Simulation summary

r2SCAN gives glassy Ta25.6Bi4.2O70.2 (remark: a learned potential made the glass) a static dielectric constant of 19.417. r2SCAN predicts that glassy Zr19.8Al16.2O64 (remark: a learned potential made the glass) has a static dielectric constant of 16.428. r2SCAN predicts that glassy Ga34.9Zn2.8Sn2.4O59.9 (remark: a learned potential made the glass) has a static dielectric constant of 11.382. r2SCAN gives glassy germanium-silicon-tellurium (42 at.% Ge, 22 at.% Si and 36 at.% Te) (remark: a learned potential made the glass) a static dielectric constant of 19.201. r2SCAN gives glassy Zn20.3In13.7Al10.1O55.9 (remark: a learned potential made the glass) a static dielectric constant of 12.791. r2SCAN predicts that glassy germanium-tellurium-selenium (14 at.% Ge, 11 at.% Te and 75 at.% Se) (remark: a learned potential made the glass) has a static dielectric constant of 10.545. r2SCAN gives glassy Ti16.2Nb7.8W6O70 (remark: a learned potential made the glass) a static dielectric constant of 21.626. r2SCAN gives amorphous Na2Si2O5 (remark: a learned potential made the glass) a static dielectric constant of 5.89 and an electronic dielectric constant of 2.27. r2SCAN predicts that glassy La24.4Y16.3Sr4.5O33.4N21.4 (remark: a learned potential made the glass) has a static dielectric constant of 26.2. r2SCAN gives glassy Al26.1Hf14.7O40.9N18.4 (remark: a learned potential made the glass) a static dielectric constant of 14.033.